Compound  Space group  Case  Functional  Result
indium chromium telluride In2CrTe4  P-3m1, trigonal  -  r2SCAN+rVV10  monolayer total magnetic moment 4 μB per formula unit; layer thickness between outermost atomic planes 11.04 Å; layer strain upon isolation from the bulk 0.0 %; center-to-center distance between adjacent layers in the bulk 14.39 Å; minimum interlayer atom–atom distance 4.16 Å
La2RhSi2  C2/m  -  DFT (r2SCAN)  CIELAB lightness L* 73; colour parameter a* 5; CIELAB b* 0.00; CIELAB chroma C* 5
AgSbF6  R-3, rhombohedral  -  DFT (r2SCAN)  ΔH_f -2.22 eV/atom
Hf5VSi4  P4/m  -  Meep, on r2SCAN  contrast of the reticle's dense line/space pattern 95.2 %; two-pitch best-focus delta of the mask 5.3 nm
Sc4SiSb  P21/m, monoclinic  -  DFT (r2SCAN)  Sc–Si nearest-neighbor distance 2.70 Å; Sc–Sb nearest-neighbor distance 2.89 Å
TiNbCo2  P4/mmm  -  DFT (r2SCAN)  reflection dip wavelength λ_dip 530 nm; R_min at the reflectivity dip 49 %
Sr2ZnSbP  Cmc21  (130) surface  r2SCAN+rVV10  specific surface energy 0.79 J m⁻²
NiMnC2O6  R-3, rhombohedral  -  r2SCAN+U  maximum on-site magnetic moment 4.31 μB; magnetisation μ_0M 0.36 T; energy of the lowest non-ferromagnetic order relative to the ferromagnetic state -10 meV per magnetic atom